DFT results

When YRhAs in Pnma is calculated with r²SCAN, the formation energy is -1.2 eV/atom. We ran r²SCAN on Y2Pt4CuAl3 in P-4m2 and found that its formation energy is -1.1 eV/atom. When Fe3GaO4F4 in Pm is calculated with r2SCAN+U, the formation energy is -2.2 eV/atom. When Mn15O28 in P-1 is calculated with r2SCAN+U, the formation energy is -1.8 eV/atom. We ran GGA-PBE on KTP-type thallium titanyl phosphate and found that its formation energy is -2.3 eV/atom. We ran r²SCAN on Cu3InP2O8 in C2/m and found that its formation energy is -1.7 eV/atom. We ran PET-OMat-S (machine-learned potential) on V3W3Cr2 in Immm and found that its formation energy is 0.0 eV/atom. We ran HSE on ZrPdAuIn in F-43m (remark: doubtful: it includes the strain energy of another functional's geometry) and found that its formation energy is -0.7 eV/atom. When Sc3Zn4Si2 in P-62m is calculated with HSE, the formation energy is -0.6 eV/atom. We ran r2SCAN+rVV10 on VIr in I41/amd and found that its formation energy is -0.5 eV/atom. When Rb2KPuCl6 in P21/c is calculated with r2SCAN+U, the formation energy is -2.4 eV/atom. When TaNiGa in Cmcm is calculated with RPA@r2SCAN, the formation energy is -0.3 eV/atom. We ran GGA-PBEsol on V3Si4Ge2 in C2 and found that its formation energy is -0.5 eV/atom. When K4OsO4 in C2/m is calculated with r²SCAN, the formation energy is -1.5 eV/atom. We ran r²SCAN on Pd6Si2B in P-62m and found that its formation energy is -0.5 eV/atom. We ran r²SCAN on CsRh2F7 in C2/c and found that its formation energy is -2.1 eV/atom. We ran r2SCAN+U on CoSn(PO4)2 in P21/m and found that its formation energy is -2.2 eV/atom. When ordered Al0.5Ga0.5 in Pm-3m is calculated with RPA@r2SCAN, the formation energy is 0.1 eV/atom. We ran r2SCAN+rVV10 on LiBaYTe3 in Cmcm and found that its formation energy is -1.7 eV/atom. As measured, VO(PO4) (phase not stated) has a formation enthalpy of -1658.5 kJ/mol (298 K). When VO(PO4) in Cc is calculated with r²SCAN, the formation energy is -2.4 eV/atom. We ran LAK on In2Ga3As4P in I-4m2 (remark: doubtful: it includes the strain energy of another functional's geometry) and found that its formation energy is -0.5 eV/atom. When B5N2P2Sb in R3m is calculated with r²SCAN, the formation energy is 0.2 eV/atom. When Ti2TaGe3 in P2/m is calculated with r²SCAN, the formation energy is -0.3 eV/atom. We ran r²SCAN on V3Cr2Ga3 in Imm2 and found that its formation energy is -0.1 eV/atom.